Simulation summary

r2SCAN+rVV10 run on C6H9N3O5S in Cc finished: Pugh ratio (K/G) = 4.06, longitudinal wave speed c_L = 4.11 km s⁻¹, transverse speed of sound = 1.77 km s⁻¹, average speed of sound = 2.00 km s⁻¹, Debye temperature = 280 K, amorphous limit of the lattice thermal conductivity = 0.94 W/m-K
r²SCAN run on La2Ag2O2TeS in P4mm finished: Pugh ratio (K/G) = 2.09, longitudinal wave speed c_L = 4.17 km s⁻¹, transverse speed of sound = 2.25 km s⁻¹, average speed of sound = 2.52 km s⁻¹, Debye temperature = 273 K, amorphous limit of the lattice thermal conductivity = 0.64 W/m-K
r2SCAN+U run on FeV3O8 in P-1 finished: Pugh ratio (K/G) = 2.57, longitudinal wave speed c_L = 7.82 km s⁻¹, transverse speed of sound = 3.96 km s⁻¹, average speed of sound = 4.44 km s⁻¹, Debye temperature = 585 K, amorphous limit of the lattice thermal conductivity = 1.7 W/m-K
r2SCAN+U run on K2Mn(SO4)2·2H2O in P-1 finished: Pugh ratio (K/G) = 2.21, longitudinal wave speed c_L = 4.73 km s⁻¹, transverse speed of sound = 2.52 km s⁻¹, average speed of sound = 2.81 km s⁻¹, Debye temperature = 367 K, amorphous limit of the lattice thermal conductivity = 1.0 W/m-K
r²SCAN run on Ni12GaSi3 in P4/mmm (remark: metallic, and in good metals electrons carry most of the heat) finished: Pugh ratio (K/G) = 2.01, longitudinal wave speed c_L = 6.74 km s⁻¹, transverse speed of sound = 3.68 km s⁻¹, average speed of sound = 4.11 km s⁻¹, Debye temperature = 557 K, amorphous limit of the lattice thermal conductivity = 1.6 W/m-K
r²SCAN run on La6Zn23 in Fm-3m (remark: metallic, and in good metals electrons carry most of the heat) finished: Pugh ratio (K/G) = 1.79, longitudinal wave speed c_L = 4.04 km s⁻¹, transverse speed of sound = 2.28 km s⁻¹, average speed of sound = 2.54 km s⁻¹, Debye temperature = 284 K, amorphous limit of the lattice thermal conductivity = 0.67 W/m-K
r2SCAN+rVV10 run on SrBi5O9 in P1 finished: Pugh ratio (K/G) = 2.46, longitudinal wave speed c_L = 3.20 km s⁻¹, transverse speed of sound = 1.64 km s⁻¹, average speed of sound = 1.84 km s⁻¹, Debye temperature = 213 K, amorphous limit of the lattice thermal conductivity = 0.54 W/m-K
r²SCAN run on La3RhIr in C2/m (remark: metallic, and in good metals electrons carry most of the heat) finished: Pugh ratio (K/G) = 3.19, longitudinal wave speed c_L = 3.18 km s⁻¹, transverse speed of sound = 1.49 km s⁻¹, average speed of sound = 1.68 km s⁻¹, Debye temperature = 161 K, amorphous limit of the lattice thermal conductivity = 0.36 W/m-K